Computed values

With r²SCAN+rVV10, we obtain for Ti9Se2(010) [Pbam]/GdNbO4(110) [C2/c] (remark: this method failed a lab check: work of separation) a work of separation W_sep of 1.22 J m-2.

Calculations on Sb vacancy in Sr2RhSbO6 (space group P21/c) with r²SCAN with HSE06 band edges yield a number of unpaired spins in charge state 0 of 1, a number of unpaired spins in charge state -1 of 4, a number of unpaired spins in charge state -2 of 1, a number of unpaired spins in charge state -3 of 2 and a number of unpaired spins in charge state -4 of 1.

Calculations on trigonal Ge3S2Se2Te2 (space group P3m1, No. 156) (fixed Hf3S2Se2Te2 cell) with r²SCAN+rVV10 yield a lowest zone-center optical phonon frequency (negative if imaginary) of 14.22 1/cm.

With DFT-r2SCAN, we obtain for trigonal Zr3Cu4Zn2 (space group P-3m1, No. 164) a plasma frequency ωp of 2.83 eV, an rms electron group velocity at EF of 3.18 ×10⁵ m/s, a resistivity–mean free path product (ρλ) of 21.3 ×10⁻¹⁶ Ω m², a smallest intraband plasma frequency of 2.73 eV, a max. plasma freq. of 3.04 eV and a ρλ product along the best axis of 20.4 ×10⁻¹⁶ Ω m².

With DFT-r2SCAN, we obtain for the (11-21) surface of hexagonal La3Pd2CuIn3 (space group P-62m, No. 189) (top layer a half layer of CuIn, then La) a work function φ of 3.43 eV.

Calculations on orthorhombic Bi3AlS6 (space group Cmc21, No. 36) with r²SCAN+rVV10 yield a K/G of 3.01, a compressional wave velocity of 3.89 km s⁻¹, a shear sound velocity of 1.87 km s⁻¹, an average sound velocity of 2.10 km s⁻¹, a Debye temperature TD of 215 K and a minimum lattice thermal conductivity of 0.50 W m⁻¹ K⁻¹.

With r²SCAN+U, we obtain for monoclinic SrCuCoF6 (space group C2, No. 5) a spacing between the uppermost valence band and the next one of like spin of 0.19 eV.

With r²SCAN+rVV10, we obtain for trigonal LuAgTe2 (space group P-3m1, No. 164) an energy separation between the two highest valence bands of 0.00 eV.